Calculated properties

r²SCAN predicts that stannite AZTS has a unit cell volume of 366.1 Å³ and a number of atoms in the cell of 16.

vdW-DF2 gives Cs3Nb2AsSe11 (Cc) a unit cell volume (68 atoms) of 2402 Å³.

PBE+D3 gives K6BiSbS8 (Cm) (remark: doubtful) a unit cell volume of 933.0 Å³, a number of atoms in the cell of 32 and a volume per atom of 29.16 Å³.

r2SCAN+rVV10 predicts that YLu3S8 (P1) has a unit cell volume of 260.1 Å³ and a number of atoms in the cell of 12.